Computed values

r²SCAN predicts that TaAcLa2O7 (Cmcm) has a ΔEf of -3.64 eV atom⁻¹.

PET-OMAD-S (machine-learned potential) gives AuAgS (Cmcm) a volume of 19.8 Å^3/atom.

r2SCAN+rVV10 gives AgF2 (Cmce) a net magnetization of 0.00 μB/atom.

r²SCAN predicts that Ti2TaMo2S2 (I4/mmm) has a net magnetization of 0.00 μB/atom.

HSE06 gives YNaS4 (P4/nbm) a calculated minimum direct energy gap of 2.65 eV.

derived from strained cells' stresses (r2SCAN+rVV10) predicts that Ge2TeSe (R3m) (temperature: 600, bands: hse06, carriers: holes, doping: 19) has a longitudinal elastic wave velocity vl of 3.6 km/s.

LDA gives scheelite-type BaMoO4 (I41/a) (remark: doubtful) a hole effective mass mh* harmonically averaged over directions of 2.843 m₀.

PBEsol gives ZrHfSc2N4 (P4/mmm) a ΔEf of -2.06 eV atom⁻¹.

r2SCAN+rVV10 gives Sn2SeBr2 (Pmn2_1) a ΔEf of -0.60 eV atom⁻¹.

HSE06 gives SrInGaTe4 (I222) a ΔEf of -0.87 eV atom⁻¹.

r2SCAN+rVV10 predicts that Zr2BrCl5 (Amm2) has a volume of 27.2 Å^3/atom.

LDA predicts that GaAlN2 (P4/mmm) (-2% uniaxial strain along [001]) has a wavenumber of the lowest-lying optical phonon at the Brillouin zone centre (negative if imaginary) of 235.1 cm-1.

r²SCAN gives SnRhTiLi (F-43m) a mass density of 7.48 g/cc and a cohesive energy per atom of 4.46 eV atom⁻¹.

r2SCAN+rVV10 predicts that Sc4OSe5 (C2/m) has a net magnetization of 0.00 μB/atom.

PBEsol gives K4I3Cl (Pm-3m) an ε∞ (isotropic average) of 2.793, a zero-frequency electronic refractive index (directional average) of 1.671 and a linear birefringence (e-ray index minus o-ray index) of 0.000.

PBEsol gives ZrHfCO (P4/mmm) a ρ0λ averaged over transport directions of 8.398 10⁻¹⁶ Ω m², an ab-plane ρ × λ of 8.722 10⁻¹⁶ Ω m², a ρ0λ along c of 7.817 10⁻¹⁶ Ω m², a Poisson's ratio (Hill) of 0.267, a polycrystalline longitudinal elastic wave velocity vl of 6.396 km/s and a transverse elastic wave velocity in the polycrystal of 3.607 km/s.